DFT results

## Nb5Co4Ge (C2/m, #12)
r2SCAN results
remark: the magnetic order is undecided
largest atomic moment: 1.86 μB
magnetisation: 0.32 T
size of the spin polarisation at Fermi level: 7 %
lead of parallel spins over the best other order: -14 meV per magnetic atom

## LaVMn2 (Cmcm)
r2SCAN results
largest atomic moment: 3.94 μB
magnetisation: 0.01 T
size of the spin polarisation at Fermi level: 3 %

## Mg7NiMn6O14 (R-3)
r²SCAN+U results
largest atomic moment: 4.24 μB
magnetisation: 0.00 T
lead of parallel spins over the best other order: -31.9 meV per magnetic atom

## AuAl2TiS5 (P3m1, #156)
r²SCAN+rVV10 results
remark: the magnetic order is undecided
largest atomic moment: 0.53 μB
magnetisation: 0.05 T
size of the spin polarisation at Fermi level: 59 %
lead of parallel spins over the best other order: 0.0 meV per magnetic atom

## CaCuMgVSe4 (Cmc21)
r2SCAN results
largest atomic moment: 2.02 μB
magnetisation: 0.14 T
lead of parallel spins over the best other order: 2 meV per magnetic atom

## LaTi15O24 (R-3, #148)
r²SCAN+U results
remark: the magnetic order is undecided
largest atomic moment: 0.71 μB
magnetisation: 0.38 T
lead of parallel spins over the best other order: 0.0 meV per magnetic atom

## Ba2Sr6Ti5Re3O24 (C2/m, #12)
r²SCAN+U results
largest atomic moment: 1.09 μB
magnetisation: 0.00 T
lead of parallel spins over the best other order: -105 meV per magnetic atom

## TlUO3 (Pm-3m)
r2SCAN results
largest atomic moment: 0.92 μB
magnetisation: 0.00 T
lead of parallel spins over the best other order: -14 meV per magnetic atom

## Ni4Pd5Cu (P4/mmm, #123)
LDA results
remark: the magnetic order is undecided
largest atomic moment: 0.75 μB
magnetisation: 0.34 T
size of the spin polarisation at Fermi level: 57 %
lead of parallel spins over the best other order: 1 meV per magnetic atom

## MgNi2Pt9Zn4 (Pmmm, #47)
r2SCAN results
largest atomic moment: 1.06 μB
magnetisation: 0.00 T
size of the spin polarisation at Fermi level: 0.00 %
lead of parallel spins over the best other order: -8 meV per magnetic atom

## Sc4Zr2Ti3Al19 (P4/mmm)
r2SCAN results
remark: the magnetic order is undecided
largest atomic moment: 0.46 μB
magnetisation: 0.03 T
size of the spin polarisation at Fermi level: 5 %
lead of parallel spins over the best other order: 0.0 meV per magnetic atom

## Y2IrO5 (C2/m)
r2SCAN results
remark: the magnetic order is undecided
largest atomic moment: 0.52 μB
magnetisation: 0.11 T
size of the spin polarisation at Fermi level: 100 %
lead of parallel spins over the best other order: 1 meV per magnetic atom